{"compound": "NdGa3(BO3)4", "space_group": "R32", "system": "interstitial O, in the growth that favours it most", "method": "r2SCAN with HSE06 band edges", "remark": "further charges may be stable", "energy of defect formation with the Fermi level at the gap centre [eV]": 2.13}
{"compound": "Cs₃O₈S₂Tl", "space_group": "P-3m1", "method": "r2SCAN", "E_f [eV per atom]": -1.86}